Computed values

M05 predicts that ordered Ga$_{0.5}$Al$_{0.5}$Sb [R3m, No. 160] has a calculated smallest direct gap of 1.532 eV.
r²SCAN gives Ba2SrCa [P2/m] an electrons per atom (filled shells, Ba 5p) of 6.0 and a band centre from the Fermi level (filled shells, Ba 5p) of -14.62 eV.
HSE gives N on O's site in Ba2ZrTiO6 [Fm-3m] a transition level above valence band (+3/+2) of 1.07 eV, a transition level below conduction band (+3/+2) of 2.80 eV, a transition level above valence band (0/-1) of 1.59 eV and a transition level below conduction band (0/-1) of 2.27 eV.
r2SCAN with spin–orbit coupling gives holes in Ag$_2$Cu$_2$TiS$_4$ [I-42m, No. 121] a highest power factor over relaxation time (300 K) of 10 ×10¹⁰ W/(m K² s), a highest power factor over relaxation time (600 K) of 23 ×10¹⁰ W/(m K² s) and a highest power factor over relaxation time (900 K) of 31 ×10¹⁰ W/(m K² s).
HSE predicts that a configurationally random alloy of Ag$_{0.125}$Cu$_{0.875}$AlTe$_2$ [I-42d, No. 122] has a calculated band gap of 2.21 eV.
r2SCAN with spin–orbit coupling predicts that Ni$_2$Rh$_2$Zn [C2/m, No. 12] has a spin magnetisation of 0.45 T.
r²SCAN predicts that TiFe4Al3 [P4/mmm] has a field gradient Vzz (Ti) of -0.32 ×10²¹ V/m², a field gradient's asymmetry (Ti) of 0.18, a quadrupole coupling size (Ti) of 1.92 MHz and a highest NQR line (Ti) of 0.409 MHz.
r²SCAN predicts that Ca5In2Sn [I4/mcm] has a plasma frequency of 2.14 eV, a rms Fermi velocity of 3.09 ×10⁵ m/s, a resistivity times mean free path of 37.3 ×10⁻¹⁶ Ω m², a lowest plasma frequency of 1.96 eV, a highest plasma frequency of 2.46 eV and a resistivity times mean free path along best axis of 29.6 ×10⁻¹⁶ Ω m².